Simulation summary

scheelite-type sodium periodate (space group I4<sub>1</sub>/a)
functional: HSEsol
unit cell volume (Z = 4): 327.4 Å³

C<sub>8</sub>H<sub>12</sub>N<sub>4</sub> (space group P-1)
functional: rVV10
unit cell volume: 220.7 Å³
number of formula units Z: 1

Nb<sub>3</sub>N<sub>2</sub> (space group P6<sub>3</sub>22)
functional: r²SCAN
unit cell volume: 253.2 Å³
number of atoms in the cell: 20

Te (space group Pm-3m)
functional: PBEsol
unit cell volume (1 atom): 31.30 Å³

MgCo<sub>2</sub> (space group P6<sub>3</sub>/mmc)
functional: EAM (force field)
unit cell volume (Z = 4): 175.7 Å³

Ga<sub>3</sub>AlAs<sub>3</sub>Sb (space group Amm2)
functional: GFN1-xTB (tight binding)
unit cell volume: 394.2 Å³
number of formula units Z: 2

InBiO<sub>4</sub> (space group Cmmm)
functional: r²SCAN
unit cell volume: 160.4 Å³
number of atoms in the cell: 12
volume per atom: 13.36 Å³

ZnGeS₃ (space group R-3)
functional: HSE06
unit cell volume (hexagonal axes, Z = 6): 621.0 Å³